Compound	Space group	Theory	Remark	Lattice thermal conductivity anisotropy ratio κ_max/κ_min at 300 K (BTE, HSE06)	Lattice contribution to the thermal conductivity at 300 K, minimized over direction (Boltzmann equation, HSE06 hybrid functional) [W/(m K)]	Orientationally averaged κph at T = 300 K from the BTE with HSE06 force constants [W/(m K)]	κl,avg (HSE06, T = 300 K, grain size 50 nm) [W/(m K)]
Sn3Te4	R-3m, no. 166	Boltzmann equation in the hybrid HSE06+D3	without scattering by electrons; metallic, and in good metals electrons carry most of the heat; the lattice part leaves out scattering by electrons, so may be too high	2.12	1.20	2.09	1.5